SnZn₂SiN₄ (Pmn2₁) by r2SCAN → elastic tensor component C44 76.3 GPa, elastic tensor component C55 79.8 GPa, elastic tensor component C66 88.8 GPa
Cr₂W₂V₅ (P1̄) by r2SCAN → elastic tensor component C11 282 GPa, elastic tensor component C12 123 GPa, elastic tensor component C13 164 GPa, elastic tensor component C22 252 GPa, elastic tensor component C23 93.5 GPa, elastic tensor component C33 258 GPa
ZnCa₂Ge (P2₁/m) by r2SCAN → elastic tensor component C11 84.1 GPa, elastic tensor component C12 27.7 GPa, elastic tensor component C13 20.2 GPa, elastic tensor component C22 92.4 GPa, elastic tensor component C23 31.5 GPa, elastic tensor component C33 65.2 GPa
α-molybdenum digermanide by r2SCAN → elastic tensor component C44 126 GPa, elastic tensor component C55 132 GPa, elastic tensor component C66 135 GPa